First-principles data

[DFT-r2SCAN] SnCaGeO5 in C2/c (remark: without LO-TO splitting): ω_max(Γ) = 841 cm⁻¹
[DFT-PBEsol] ZnAu2Sc2Ag3 in P-4m2 (remark: without LO-TO splitting): ω_max(Γ) = 217 cm⁻¹
[r2SCAN+rVV10] Ag2Au5V in I4/mmm (remark: without LO-TO splitting): ω_max(Γ) = 193 cm⁻¹
[DFT-PBEsol] SnCu2Ca2 in Cmmm, on the lattice of Y2Cu2Sn (remark: without LO-TO splitting): ω_max(Γ) = 213 cm⁻¹
[MACE-MPA-0 (machine-learned potential)] In4CuAg in P4/mmm (remark: without LO-TO splitting): ω_max(Γ) = 135 cm⁻¹
[DFT-r2SCAN] B13N2 in C2/m (remark: without LO-TO splitting): ω_max(Γ) = 1295 cm⁻¹
[MACE-MPA-0 (machine-learned potential)] Al2IrRu3Ta2 in P4mm (remark: without LO-TO splitting): ω_max(Γ) = 346 cm⁻¹
[DFT-HSE06] ZrAuAl in P63/mmc, +3% uniaxial strain along [11-20], other dimensions held (remark: without LO-TO splitting): ω_max(Γ) = 320 cm⁻¹